First-principles data

When Ti$_{2}$PtNiGe$_{2}$ in R3m (ε = +2% along [0001], all other strain components zero) is calculated with DD-r²SCANH, the calculated band gap is 1.02 eV.
When Co$_{2}$Al$_{5}$ in P6$_{3}$/mmc is calculated with r2SCAN, the ω$_{p}$ is 2.26 eV, the rms band velocity at the Fermi level is 4.68 ×10⁵ m/s, the ρλ is 46.2 ×10⁻¹⁶ Ω m², the lowest free-carrier plasma energy is 1.77 eV, the maximum plasma energy ħω_p is 2.47 eV and the best-axis ρλ is 39.9 ×10⁻¹⁶ Ω m².
When NiTi on amorphous HfSiO$_{4}$ is calculated with r²SCAN with HSE06 band edges (remark: a learned potential made the glass; doubtful), the p-type Schottky barrier height is 4.821 eV.
We ran HSE06 on the point defect Pd$_{Si}$ in a-Si$_{2}$N$_{2}$O (remark: this method missed its lab check in oxides; a learned potential made the glass) and found that its σ[ε$_{vert}$(-1→-2) − E$_{VBM}$] over sites is 0.34 eV and its σ[ε$_{vert}$(-2→-1) − E$_{VBM}$] over sites is 0.41 eV.
When BaMn$_{2}$Bi$_{2}$ in P$\bar{3}$m1 is calculated with HSE06 (remark: not the ground state), the volume is 33.4 Å³ per atom.
We ran r2SCAN on CoGe$_{2}$ in Pnnm and found that its occupation n_3d per Co atom is 7.9, its Co 3d-band center vs. E$_{F}$ (occupied states) is -2.35 eV, its occupation n_4s per Ge atom is 1.5, its Ge 4s-band center vs. E$_{F}$ (occupied states) is -8.60 eV, its occupation n_4p per Ge atom is 2.6 and its Ge 4p-band center vs. E$_{F}$ (occupied states) is -3.88 eV.
When ZnPd2In in Fm-3m is calculated with PBEsol, the frequency of the lowest Γ-point optical mode (negative values denote imaginary frequencies) is 116.6 1/cm.
When MgSn$_{2}$As$_{2}$ in Cmc2$_{1}$ is calculated with PBEsol, the G$_{VRH}$ is 14.51 GPa, the Young's modulus (Voigt–Reuss–Hill average) is 39.34 GPa, the Poisson's ratio (Voigt–Reuss–Hill average) is 0.355, the longitudinal wave speed c$_{L}$ in a polycrystal is 3.377 km/s, the polycrystalline transverse sound velocity is 1.600 km/s and the elastic Debye temperature θ$_{D}$ is 185.5 K.